Computed values

HSE06+D3(BJ) run on P in R-3m, started as C2/m (remark: doubtful: it includes the strain energy of another functional's geometry) finished: relative energy vs. the R-3m polymorph = 0.02 meV/atom